Computed values

crystal  space group  case  functional  remark  workfunction [eV]
Heusler Pd₂SnTi(111) surface  Fm3̄m, cubic  -  r2SCAN meta-GGA  -  4.77
Pt-Au-In compound PtAuIn₂  P3̄m1, trigonal  (101̄1)-oriented surface, outermost layer Pt, subsurface In  r2SCAN meta-GGA  -  4.59
Cu-In compound Cu₈In  I4/mmm, tetragonal  (100)-oriented surface, 3.9 Å thick film  r2SCAN+D3(BJ)  doubtful  4.23
Ni₃Sn₂Sb (nickel tin antimonide)  Cmcm, orthorhombic  (110)-oriented surface, 11.8 Å thick film  BEEF-vdW  -  4.72
Pd₇AlGe₂ (palladium aluminum germanide)  I4/mmm, tetragonal  (100)-oriented surface, 6.0 Å thick film  HSE06 hybrid DFT  -  4.70
CsCu3Se3  P63/mcm  (10-11) surface  r2SCAN+rVV10  -  4.53
Fe₅Ge₂ (iron germanide)  R3̄m, rhombohedral  (011̄8)-oriented surface  r2SCAN+rVV10  -  4.61
Zr5Sn3B  P63/mcm  (11-20) surface  r2SCAN+rVV10  -  4.37
Ho-Cu-In compound HoCu₄In  F4̄3m, cubic  (110)-oriented surface, outermost layer 2 Cu, subsurface HoCu₂In  r2SCAN meta-GGA  -  4.33
gamma''-FeN(110) surface  -  spin polarisation off  GGA-PBEsol  -  5.11
ZnPdGaO₄ (zinc palladium gallium oxide)  C2/m, monoclinic  (001)-oriented surface, outermost layer Ga, subsurface Zn  r2SCAN meta-GGA  -  5.05
Ca-Ag compound CaAg  Cmcm, orthorhombic  (010)-oriented surface  r2SCAN+rVV10  -  2.77
CaFeIrSi₂ (calcium iron iridium silicide)  I4̄m2, tetragonal  (001)-oriented surface  r2SCAN meta-GGA  -  2.10
HfZrN2  P63/mmc  (10-11) surface, ending in N over Hf  r2SCAN meta-GGA  -  3.05
As₃SiTi₂(111) surface  P4̄m2, tetragonal  -  r2SCAN meta-GGA  -  4.57
AlTa₃N₄ (aluminum tantalum nitride)  Pm3̄m, cubic  (111)-oriented surface, outermost layer AlTa₃, subsurface 4 N  r2SCAN meta-GGA  -  4.43
Cu₂MnGaS₄ (copper manganese gallium sulfide)  I4̄2m, tetragonal  (101)-oriented surface, outermost layer a half-occupied layer of S, subsurface Cu  r2SCAN meta-GGA  -  5.91
MgPd₅Te (magnesium palladium telluride)  P4/mmm, tetragonal  (100)-oriented surface, outermost layer Pd₃Te, subsurface MgPd₂  r2SCAN meta-GGA  -  4.77
Mg-Y-In compound Mg₂Y₃In  P3̄m1, trigonal  (101̄0)-oriented surface, 9.1 Å thick film  rev-vdW-DF2  -  3.46
La-Rh-In compound La₂Rh₂In  C2/c, monoclinic  (101)-oriented surface  r2SCAN meta-GGA  -  3.14
Cr23C6-type B₆Co₂₃(110) surface  -  outermost layer Co, subsurface 4 Co  r2SCAN meta-GGA  -  4.72
NiRh₂S₄ (nickel rhodium sulfide)  Fd3̄m, cubic  (110)-oriented surface, outermost layer Rh₀.₇₅S₁.₅ (out of RhS₂), subsurface NiRhS₂  r2SCAN meta-GGA  -  5.25
YIrO4  P21/c  (10-1) surface, ending in 2 O over O  r2SCAN meta-GGA  -  5.80
Mn-Ru compound MnRu  Pm3̄m, cubic  (111)-oriented surface, outermost layer a half-occupied layer of Ru, subsurface Mn  r2SCAN meta-GGA  -  4.13